formula  symmetry  system  functional  remark  result
SrIn6Ga2  P4/mmm, #123  -  r²SCAN  -  modulus of the gallium nuclear quadrupole coupling e²Qq/h 2.53 MHz; Ga NQR frequency ν_NQR (highest line) 1.26 MHz
MgZr  P4/nmm, #129  -  rev-vdW-DF2  doubtful: it includes the strain energy of another functional's geometry  E_form -0.02 eV per atom
BaMgAu2Zn2  P-3m1  (0001) surface, ending in half a plane of Ba over AuZn  r²SCAN  -  isotropic surface stress f (tensile positive) 0.2 N/m
Ca2AcPI4  P2_1/m, #11  -  r²SCAN  -  total magnetic moment per atom 0.00 Bohr magnetons per atom
CrC3O6  P-1, #2  -  r²SCAN+U+rVV10  the magnetic order is undecided  maximum local magnetic moment 2.37 μB; saturation magnetic polarisation J_s 0.00 T; Fermi-level spin polarization magnitude 0.00 %; min(E_non-FM) − E_FM -2 meV per magnetic atom
ABW-type CsAlSiO4  -  -  r²SCAN  -  hole effective mass along the b axis 2.9 m0; hole mass parallel to the c-axis 3.2 m0; hole effective mass along a 3.9 m0
SrFe3Cl12  R3c, #161  -  r²SCAN+U+rVV10  -  mean Sr Bader volume 17.9 Å³; mean Fe Bader volume 11.1 Å³; mean Cl Bader volume 32.4 Å³
Cs2NpS2Cl2  I4/mmm  -  HSE  -  calculated electronic band gap 1.75 eV
RbSrVS4  P2_1/m, #11  -  r²SCAN+rVV10  -  G 8.6 GPa; tensile modulus 22.6 GPa; ν 0.32; D_calc 3.08 g/cm3; bulk modulus 19.7 GPa; universal anisotropy 4.2
Fe5Zn4  I4/mmm, #139  -  r²SCAN  -  E_form 0.01 eV per atom
U2PtC2  I4/mmm, #139  -  r²SCAN  -  E_form -0.49 eV per atom
Lu(SeO3)F  P21/c  -  r²SCAN  -  formation energy relative to the convex hull 6 meV atom⁻¹; cohesive energy of the solid 5.25 eV per atom; D_calc 6.85 g/cm3
CuCrV4O12  C2, #5  -  r²SCAN+U  -  E_form -2.18 eV per atom
NaRhZrO4  Imma, #74  Zr_Rh  HSE  -  charge-state transition level (+1/0) referenced to the VBM 1.90 eV; charge-state transition level (+1/0) under the CBM 1.18 eV; charge-state transition level (0/-1) referenced to the VBM 2.45 eV; charge-state transition level (0/-1) under the CBM 0.63 eV
ScSe2  C2/m, #12  -  HSE  -  calculated minimum vertical gap between the valence and conduction bands 1.69 eV; calculated electronic band gap E_g with SOC included 0.88 eV
Y3Pd3InAl2  Amm2, #38  -  r²SCAN  -  DOS at E_F 0.66 per eV per atom
BClBrI  P2_1/m, #11  -1% (010) biaxial strain  G0W0+BSE  -  E_b (lowest direct exciton) 2.540 eV; lowest bright exciton energy 5.154 eV; BSE refractive index at 589 nm 1.718
Y2PdPt  P2_1/m, #11  -  r²SCAN  -  ħω_p (intraband, unscreened) 3.80 eV; smallest principal Drude plasma energy ħω_p 3.14 eV; lowest plasmon energy ħω_pl 11.59 eV; Q_LSP (−ε′/ε″) at 633 nm 0.01; solar absorptance at zero transmittance 44 %; visible transmittance T_vis at a film thickness of 10 nm 33 %
Na4B2O5  C2/c  holes  HSE06 + SOC  The holes are so heavy that they may hop rather than move in bands, which the calculation assumes  largest ratio of power factor to scattering time at room temperature 12 ×10¹⁰ W/(m K² s); largest ratio of power factor to scattering time at 600 K 12 ×10¹⁰ W/(m K² s); largest ratio of power factor to scattering time at 900 K 11 ×10¹⁰ W/(m K² s)
barium cerate  Imma, #74  holes  HSE06 + SOC  -  largest ratio of power factor to scattering time at room temperature 11 ×10¹⁰ W/(m K² s); largest ratio of power factor to scattering time at 600 K 31 ×10¹⁰ W/(m K² s); largest ratio of power factor to scattering time at 900 K 48 ×10¹⁰ W/(m K² s)
tetragonal FePt(001)/orthorhombic BaTiO3(100) interface  -  -  r²SCAN+rVV10 with HSE06 band edges  this method failed a lab check: a barrier's change between two metals on one substrate  barrier height Φ_Bn 0.84 eV; barrier height Φ_Bp 2.67 eV
ZnPtTeO6  P-31c, #163  -  r²SCAN  -  electric field gradient V_zz at O -15.4 ×10²¹ V/m²; electric field gradient asymmetry η at the oxygen nucleus 0.27; modulus of the oxygen nuclear quadrupole coupling e²Qq/h 9.55 MHz; O NQR frequency ν_NQR (highest line) 2.83 MHz
CaSn2Sb2  R-3m, #166  -  r²SCAN+rVV10  -  interband transition threshold 0.33 eV; solar absorptance at zero transmittance 47 %; visible transmittance T_vis at a film thickness of 10 nm 13 %; width of the hyperbolic region 0.00 eV; average imaginary part of the interband relative permittivity (800–2500 nm) 13
C16H14BaO8  C2/c, #15  -  r²SCAN+rVV10  -  elastic tensor component C44 5.3 GPa; elastic tensor component C55 11.1 GPa; elastic tensor component C66 6.4 GPa; elastic tensor component C15 -11.5 GPa; elastic tensor component C25 1.4 GPa; elastic tensor component C35 -5.9 GPa